{"formula": "Na2Si2Se5", "sg": "No. 63", "xc": "r²SCAN+rVV10", "calculated energy band gap [eV]": 2.95}
{"formula": "Pt4NiAu", "sg": "No. 123", "xc": "DFT (PBEsol)", "calculated energy band gap [eV]": 0.00}
{"formula": "Sc2InN", "sg": "No. 166", "xc": "r2SCAN meta-GGA", "calculated energy band gap [eV]": 0.00}
{"formula": "RbLiCuBr4", "sg": "No. 2", "xc": "HSE06 hybrid DFT", "calculated energy band gap [eV]": 2.07}
{"formula": "ZnY2O4", "sg": "No. 63", "xc": "r2SCAN meta-GGA", "calculated energy band gap [eV]": 3.44}
{"formula": "NaZn2AlTe4", "sg": "No. 82", "xc": "HSE06 hybrid DFT", "calculated energy band gap [eV]": 2.01}
{"formula": "Cu2Cr3TaS8", "sg": "No. 51", "xc": "HSE06 hybrid DFT", "calculated energy band gap [eV]": 0.00}
{"formula": "Mn23FeO32", "sg": "P-1", "xc": "r²SCAN+U", "calculated energy band gap [eV]": 1.25}
{"formula": "CrP", "sg": "P63/mmc", "xc": "r2SCAN meta-GGA", "calculated energy band gap [eV]": 0.00}
{"formula": "K4TeSe", "sg": "No. 123", "case": "fixed Rb4TeSe cell", "xc": "r2SCAN meta-GGA", "calculated energy band gap [eV]": 2.19}
{"formula": "FeCN3H6S2", "sg": "P-1", "xc": "HSE06 hybrid DFT", "calculated energy band gap [eV]": 2.84}
{"formula": "KFe2S2", "sg": "No. 139", "xc": "HSE06 hybrid DFT", "calculated energy band gap [eV]": 0.00}